Computed values

chromium tantalate (CrTaO4) in Pmmm; r2SCAN (remark: the magnetic order is undecided); net magnetic moment: 2.91 μB/formula unit
TbNi2P2 in I4/mmm; r2SCAN (remark: 4f moments left out); net magnetic moment: 0.00 μB/formula unit
zeta-Mn2N in Pbcn; PBE (remark: other calculations of this phase find no net moment); net magnetic moment: 4.07 μB/formula unit
calcite calcium carbonate in R-3c; r2SCAN+rVV10; net magnetic moment: 0.00 μB/formula unit
NdC3O6H3 in R3m; r2SCAN (remark: other calculations of this phase find no net moment); net magnetic moment: 3.00 μB/formula unit
Hf2Te in P4/nmm; rev-vdW-DF2; net magnetic moment: 0.00 μB/formula unit
IrLi2 in P63/mmc; r2SCAN; net magnetic moment: 0.00 μB/formula unit
GePrTi in P4/nmm; LDA (remark: 4f moments left out); net magnetic moment: 0.00 μB/formula unit